Computed values

α-lead(II) oxide / GW (G0W0@r2SCAN) / computed bandgap energy 2.23 eV; vs experiment: band gap 1.9 eV (litharge (α, tetragonal))
trigonal Al3AsN2P2 in P3m1, fixed InAl3N2P2 cell / OFR2 / computed bandgap energy 0.00 eV